{"formula": "Nb2V3Ge", "sg": "P63/mmc", "xc": "DFT-r2SCAN", "mean Bader charge (Nb) [e]": 0.50, "mean Bader charge (V) [e]": 0.10, "mean Bader charge (Ge) [e]": -1.31}
{"formula": "Li2CeMoO4", "sg": "I-4m2", "xc": "r2SCAN+U", "electron mass (in the ab plane) [m_e]": 0.47}
{"formula": "CdZnPdF6", "sg": "P-31c", "xc": "DFT-r2SCAN", "distance to the next valence band of its spin [eV]": 0.00}
{"formula": "CsYZnO3", "sg": "Cmcm", "xc": "DFT-r2SCAN", "electrons per atom (filled shells, Cs 5p)": 5.9, "band centre from the valence band top (filled shells, Cs 5p) [eV]": -7.37, "electrons per atom (filled shells, Y 4d)": 1.3, "band centre from the valence band top (filled shells, Y 4d) [eV]": -2.33, "electrons per atom (filled shells, Zn 3d)": 9.9, "band centre from the valence band top (filled shells, Zn 3d) [eV]": -4.98}
{"formula": "Y3AuO6", "sg": "P-1", "case": "at 300 K", "xc": "DFT-r2SCAN", "lattice thermal conductivity within one 100 nm grain (a) [W/(m K)]": 5.2, "lattice thermal conductivity within one 100 nm grain (b) [W/(m K)]": 5.6, "lattice thermal conductivity within one 100 nm grain (c) [W/(m K)]": 4.2}
{"formula": "Y6BS5", "sg": "C2/m", "xc": "DFT-r2SCAN", "field gradient Vzz (B) [×10²¹ V/m²]": 0.03}
{"formula": "AuCl", "sg": "I41/amd", "case": "holes", "xc": "HSE06+SOC", "Seebeck coefficient at 900 K (doping 1e+18 per cm³) [μV/K]": 604, "Seebeck coefficient at 900 K (doping 1e+19 per cm³) [μV/K]": 407, "Seebeck coefficient at 900 K (doping 1e+20 per cm³) [μV/K]": 223, "Seebeck coefficient at 900 K (doping 1e+21 per cm³) [μV/K]": 94}
{"formula": "Bi2O2(TeO3)", "sg": "Aem2", "xc": "r2SCAN and r2SCAN+rVV10", "remark": "signs depend on the cell's orientation", "Pockels coefficient (r13) [pm/V]": 2.91, "Pockels coefficient (r42) [pm/V]": 2.15, "Pockels coefficient (r51) [pm/V]": 1.66, "Pockels coefficient (r33) [pm/V]": -0.36, "Pockels coefficient (r23) [pm/V]": 0.31}